First-principles data

DFT (r2SCAN) run on Li8Cd4Sn4S15 [Pm] finished: conventional cell volume (Z = 1) = 718.3 Å³
DFT (LDA) run on AgYOS [R-3m] finished: conventional cell volume (hexagonal axes, 24 atoms) = 393.4 Å³
hybrid DFT (HSE06) run on CoNb3Sb [P21/m] finished: conventional cell volume (Z = 2) = 175.1 Å³
DFT-PBE run on GeO2 [Pna21] finished: conventional cell volume = 195.4 Å³, number of atoms in the cell = 12, volume per atom = 16.28 Å³
DFT-PBEsol run on Mg4Pt3Al [P4/mmm] finished: conventional cell volume (Z = 1) = 127.9 Å³
SevenNet-0 (machine-learned potential) run on AuSrF5 [P-1] finished: conventional cell volume (Z = 1) = 133.7 Å³
PET-MAD-S 1.6 (machine-learned potential) run on Zr2CTe [P63/mmc] finished: conventional cell volume (8 atoms) = 145.1 Å³
PET-OMAD-S (machine-learned potential) run on AgYSb2 [P4/nmm] finished: conventional cell volume (Z = 2) = 187.4 Å³
HISS run on wolframite NbInO4 finished: conventional cell volume (Z = 2) = 142.0 Å³
r2SCANh run on InAg3La12Ge4S28 [P3] finished: conventional cell volume = 1129 Å³, number of atoms in the cell = 48
r2SCAN+rVV10 run on LuMgTiH7 [C2/m] finished: conventional cell volume (Z = 16) = 1386 Å³, volume per atom = 8.660 Å³
r2SCAN+U run on CrLi2Cl2F2 [Fdd2] finished: conventional cell volume = 885.4 Å³, number of atoms in the cell = 56